First-principles data

Compound & Space group & Method & Heat of formation [eV atom⁻¹] \\
\hline
HfWC & P31m & DFT-r2SCAN & -0.47 \\
LaAu3O6 & P21/c & DFT-r2SCAN & -1.18 \\
Hf6RuTeSe & P-6 & r2SCAN-L & -0.52 \\
ScAgGe2 & P4/mmm & DFT-r2SCAN & -0.31 \\